Simulation summary

Formula; Space group; Case; Method; Remark; Result
delafossite CuInO2; -; strained +1.2% in shear between [0001] and [1-100]; SevenNet-0 (machine-learned potential); -; "E_strained − E_unstrained 0.074 meV per atom; τ 0.136 GPa"
MnSnF6; R-3; -; r²SCAN+U; -; "average vibrational frequency of the manganese atoms 204 cm⁻¹; average vibrational frequency of the tin atoms 220 cm⁻¹; average vibrational frequency of the fluorine atoms 292 cm⁻¹"
Hf3VCo4; P4/mmm; -; MACE-MPA-0 (machine-learned potential); -; softest optical mode frequency at q = 0 (negative if unstable) 48.15 cm⁻¹
orthorhombic CuS; -; -; HSE06 hybrid DFT; -; computed bandgap energy 0.00 eV
PbTiS2; R-3m; -; r2SCAN meta-GGA; -; total magnetic moment per atom 0.12 μ_B/atom
PtPd2; P-3m1; +3% biaxial (0001) strain at constant perpendicular cell length; HSE06 hybrid DFT; -; softest optical mode frequency at q = 0 (negative if unstable) 70.70 cm⁻¹
amorphous HfO2; -; interstitial Ag, mean over sites; HSE06 hybrid DFT; "this method failed its lab check; a learned potential made the glass"; "(0/−1) level relative to the valence band maximum 4.01 eV; (0/−1) level's depth below the conduction band minimum 1.60 eV; (+1/−1) level relative to the valence band maximum 4.24 eV; (+1/−1) level's depth below the conduction band minimum 1.38 eV"
R-3m Ti8C5(01-12) on I-42d CdSnAs2(100); -; -; r²SCAN+rVV10; this method failed a lab check: work of separation; work of separation W_sep 2.14 J/m^2
Hf3Ti3CoSb2; P-62m; -; PET-OMat-S (machine-learned potential); -; "VRH shear modulus G 57.49 GPa; isotropic Young's modulus in the Voigt–Reuss–Hill (VRH) scheme 148.2 GPa; single-crystal elastic constant C11 201.3 GPa; single-crystal elastic constant C12 90.36 GPa; single-crystal elastic constant C13 77.61 GPa; single-crystal elastic constant C33 164.8 GPa"
Zr4Sn2CN; P-3m1; -; HSE06 hybrid DFT; -; softest optical mode frequency at q = 0 (negative if unstable) 67.12 cm⁻¹
CsMgSbBr6; P312; at p = 6 GPa; HSE06 hybrid DFT; -; computed bandgap energy 3.13 eV
CuSc6Se3S2; C2/m; -; r2SCAN meta-GGA; -; "absorption cross section per particle volume (C_abs/V) for a small sphere immersed in water, 400 to 700 nm 27 μm²/μm³; absorption cross section per particle volume (C_abs/V) for a small sphere immersed in water, 700 to 1350 nm 9.1 μm²/μm³"